Calculated properties

When intermetallic RhCo5Ir3 (Imm2, no. 44) is calculated with r2SCAN meta-GGA (remark: another spin order may be lower), the magnetic moment per formula unit is 11.59 μB.